Compound & Space group & Case & Functional & Remark & Result \\
\hline
K₄SnO₄ (potassium tin oxide) & P1̄ & oxygen monovacancy (V_O), Wyckoff position 2i (0.03, 0.8, 0.88) & DD-RSH-CAM & further charges may be stable & charge-state transition level (+2/0) referenced to the VBM 4.05 eV; charge-state transition level (+2/0) under the CBM 2.34 eV \\
AgScS₂ (silver scandium sulfide) & P3̄m1 & nitrogen incorporated on the sulfur sublattice (N_S) & HSE06 & further charges may be stable & charge-state transition level (+1/−1) referenced to the VBM 0.10 eV; charge-state transition level (+1/−1) under the CBM 1.83 eV \\
anti-ReO3 Cu₃N & - & copper monovacancy (V_Cu) & r2SCAN with HSE06 band edges & - & acceptor ionization energy (0/−1) 0.07 eV; charge-state transition level (0/−1) under the CBM 0.80 eV \\
RbMoO₃(IO₃) & Pna2₁ & strontium incorporated on the rubidium sublattice (Sr_Rb) & r2SCAN with HSE06 band edges & further charges may be stable & charge-state transition level (+1/0) referenced to the VBM 2.79 eV; donor ionization energy (+1/0) 0.97 eV \\
Ba₂Y(CO₃)₂F₃ & Pbcn & fluorine monovacancy (V_F), 4c site (0, 0.1, 0.25) & HSE06 & further charges may be stable & charge-state transition level (+1/0) referenced to the VBM 5.41 eV; donor ionization energy (+1/0) 1.95 eV; acceptor ionization energy (0/−1) 6.07 eV; charge-state transition level (0/−1) under the CBM 1.30 eV \\
SnGeO4 & I41md & Sb on Sn's site & HSE06 & - & charge-state transition level (+1/0) referenced to the VBM 3.04 eV; donor ionization energy (+1/0) 0.01 eV \\
CdZnSe₂ (cadmium zinc selenide) & P3m1 & native cadmium interstitial (Cdᵢ) & HSE06 & further charges may be stable & charge-state transition level (+2/+1) referenced to the VBM 1.68 eV; charge-state transition level (+2/+1) under the CBM 0.07 eV; charge-state transition level (+1/0) referenced to the VBM 1.73 eV; donor ionization energy (+1/0) 0.02 eV \\
β-Si₃N₄ & - & phosphorus incorporated on the silicon sublattice neighboring titanium incorporated on the silicon sublattice (P_Si–Ti_Si) & HSE06 & - & charge-state transition level (+1/0) referenced to the VBM 2.84 eV; donor ionization energy (+1/0) 2.93 eV; charge-state transition level (0/−2) referenced to the VBM 4.39 eV; charge-state transition level (0/−2) under the CBM 1.39 eV \\
zincite (ZnO) & - & aluminum incorporated on the zinc sublattice neighboring a zinc monovacancy (Al_Zn–V_Zn) & r2SCAN & - & charge-state transition level (+1/0) referenced to the VBM -0.12 eV; acceptor ionization energy (0/−1) 0.20 eV \\
zinc-blende ZnS & - & silicon incorporated on the sulfur sublattice (Si_S) & HSE06 & - & charge-state transition level (+4/+3) referenced to the VBM 0.71 eV; charge-state transition level (+4/+3) under the CBM 2.66 eV; charge-state transition level (+1/0) referenced to the VBM 1.18 eV; donor ionization energy (+1/0) 2.19 eV; acceptor ionization energy (0/−1) 1.82 eV; charge-state transition level (0/−1) under the CBM 1.55 eV \\
YIn₃S₆ (yttrium indium sulfide) & P2₁/m & sulfur monovacancy (V_S), 2e site (0.1, 0.25, 0.45) & HSE06 & further charges may be stable & charge-state transition level (+2/0) referenced to the VBM 1.30 eV; charge-state transition level (+2/0) under the CBM 0.67 eV \\
olivine-type Mg2SiS4 & Pnma & Ni on Mg's site, site 4a at 0 0 0 & HSE06 & - & charge-state transition level (+1/0) referenced to the VBM 0.28 eV; donor ionization energy (+1/0) 3.74 eV; acceptor ionization energy (0/−1) 3.18 eV; charge-state transition level (0/−1) under the CBM 0.85 eV \\
sapphire (Al₂O₃) & - & calcium incorporated on the aluminum sublattice neighboring zinc incorporated on the aluminum sublattice (Ca_Al–Zn_Al) & HSE06 & - & acceptor ionization energy (0/−1) 1.30 eV; charge-state transition level (0/−1) under the CBM 6.80 eV; charge-state transition level (−1/−2) referenced to the VBM 1.91 eV; charge-state transition level (−1/−2) under the CBM 6.19 eV \\
SrSi₆N₈ & Imm2 & silicon monovacancy (V_Si), Wyckoff 4d, x = 0, y = 0.37, z = 0.49 & r2SCAN with HSE06 band edges & - & charge-state transition level (+1/0) referenced to the VBM 0.75 eV; donor ionization energy (+1/0) 3.71 eV; acceptor ionization energy (0/−1) 1.26 eV; charge-state transition level (0/−1) under the CBM 3.20 eV; charge-state transition level (−1/−2) referenced to the VBM 1.80 eV; charge-state transition level (−1/−2) under the CBM 2.66 eV \\
Er₂HfS₅ (erbium hafnium sulfide) & Pnma & nitrogen incorporated on the sulfur sublattice (N_S), on the 8d position, fractional coordinates 0.1, 0.04, 0.66 & r2SCAN with HSE06 band edges & 4f levels left out & acceptor ionization energy (0/−1) 0.68 eV; charge-state transition level (0/−1) under the CBM 1.40 eV \\
MgSb₂O₄ & P4₂/mbc & magnesium-on-antimony antisite (Mg_Sb) & r2SCAN with HSE06 band edges & further charges may be stable & acceptor ionization energy (0/−1) 1.18 eV; charge-state transition level (0/−1) under the CBM 2.25 eV \\
Ca₂BiVO₆ (calcium bismuth vanadium oxide) & Cmc2₁ & lead incorporated on the bismuth sublattice (Pb_Bi) & HSE06 & - & charge-state transition level (+1/0) referenced to the VBM 0.96 eV; donor ionization energy (+1/0) 3.24 eV; acceptor ionization energy (0/−1) 1.23 eV; charge-state transition level (0/−1) under the CBM 2.97 eV \\
aragonite-type PbCO₃ & - & interstitial copper atom (Cuᵢ) & HSE06 & - & charge-state transition level (+2/+1) referenced to the VBM 1.59 eV; charge-state transition level (+2/+1) under the CBM 3.03 eV; charge-state transition level (+1/−1) referenced to the VBM 4.12 eV; charge-state transition level (+1/−1) under the CBM 0.51 eV \\
wurtzite AlN & P63mc & O on N's site next to a vacancy of N & PBE0 & O_N–v_N(+4) may not be converged & charge-state transition level (+4/+2) referenced to the VBM 0.84 eV \\
GaAl₃N₄ (gallium aluminum nitride) & Pmn2₁ & nitrogen monovacancy (V_N), 4b (0.24, 0.66, 0.38) & DD-RSH-CAM & - & charge-state transition level (+3/+2) referenced to the VBM 1.27 eV; charge-state transition level (+3/+2) under the CBM 4.46 eV; charge-state transition level (+2/+1) referenced to the VBM 1.38 eV; charge-state transition level (+2/+1) under the CBM 4.35 eV; charge-state transition level (+1/0) referenced to the VBM 4.55 eV; donor ionization energy (+1/0) 1.19 eV \\
BaP4Te2 & Pnma & C on P's site, site 8d at 0.07 0.01 0.46 & r2SCAN+rVV10 with HSE06 band edges & - & charge-state transition level (+3/+1) referenced to the VBM 0.18 eV; charge-state transition level (+3/+1) under the CBM 1.53 eV; charge-state transition level (+1/0) referenced to the VBM 0.27 eV; donor ionization energy (+1/0) 1.44 eV; acceptor ionization energy (0/−1) 0.54 eV; charge-state transition level (0/−1) under the CBM 1.16 eV \\
BeAl₂SiN₄ & I4̄2m & nitrogen monovacancy (V_N) & HSE06 & - & acceptor ionization energy (0/−1) 4.63 eV; charge-state transition level (0/−1) under the CBM 0.06 eV \\
Hf₃ZrO₈ (hafnium zirconium oxide) & P1̄ & aluminum incorporated on the zirconium sublattice (Al_Zr) & HSE06 & - & charge-state transition level (+1/−1) referenced to the VBM 1.02 eV; charge-state transition level (+1/−1) under the CBM 4.49 eV \\
Cu₂ZnSnS₄ (copper zinc tin sulfide) & I4̄ & lithium incorporated on the zinc sublattice (Li_Zn) & HSE06 & - & acceptor ionization energy (0/−1) 0.06 eV; charge-state transition level (0/−1) under the CBM 1.25 eV \\